At the r2SCAN level, the La-Pt-In compound La5Pt6In11 (Cmmm, orthorhombic) shows a ρλ product along the least favorable axis of 91.4 ×10⁻¹⁶ Ω m².

At the r2SCAN+rVV10 level, cesium scandium gallium selenide (Cs2ScGaSe4) (Fddd, orthorhombic) shows an EFG V_zz (Se) of 23.0 ×10²¹ V/m² and a η_Q(Se) of 0.10.

According to r2SCAN, tantalum silicide (Ta3Si) (P42/n, tetragonal) has a DOS at the Fermi level of 0.49 per eV per atom.

At the r2SCAN+rVV10 level, potassium neodymium actinium sulfide (K4NdAc3S8) (R-3m, rhombohedral) shows a S 3p orbital occupancy per atom of 4.9 and a sulfur 3p band centre (filled states only, valence band top at zero) of -0.89 eV.

At the r2SCAN level, the Mg-Rh-Ag compound Mg5Rh4Ag (P4/mmm, tetragonal) shows a real permittivity ε′ at 633 nm of -10 and a dielectric loss factor ε″ at 633 nm wavelength of 14.

At the r2SCAN+rVV10 with HSE06 band edges level, a P4/nmm BaZrN2(001)/Ima2 barium indate (100) heterostructure shows a hole barrier from BaZrN2 into Ba2In2O5 of 2.12 eV and an electron barrier from Ba2In2O5 into BaZrN2 of 1.93 eV.

According to HSE06, the (001) surface of K(H2SO4)(HSO4) (P21/c) (ending in H over O (out of KO2), half a plane of S2O2, 2 O, H, O, H, O, O, S, KO (out of KO2) and H, from the bulk band edges) has a conduction band minimum below the vacuum level of 0.52 eV.

According to r2SCAN, Cu2HgGeSe3S (Cm, monoclinic) has a single-crystal elastic constant C11 of 106 GPa, a single-crystal elastic constant C12 of 35.1 GPa, a single-crystal elastic constant C13 of 56.1 GPa, a single-crystal elastic constant C22 of 113 GPa, a single-crystal elastic constant C23 of 55.4 GPa and a single-crystal elastic constant C33 of 82.8 GPa.

According to r2SCAN + SOC, half-Heusler TaIrGe has a spin-orbit-induced spin splitting in the valence band of 38 meV, a valence-band linear Rashba/Dresselhaus spin-splitting coefficient of 0.38 eV Å and a spin-splitting energy ΔE (CB) of 0.00 meV.

According to HSE06, CrOBr (Pmmn, orthorhombic) has a largest sphere-integrated Cr moment magnitude of 2.49 μB.

At the r2SCAN level, the (001) surface plane of strontium copper indium nitride (Sr8Cu3In4N5) (Immm, orthorhombic) (top layer half a plane of Sr, then CuN2) shows a vacuum work function of 2.20 eV.

According to r2SCAN, zirconium manganese silicide (Zr3MnSi2) (Pnma, orthorhombic) has a mean atomic volume of 18.0 A^3/atom.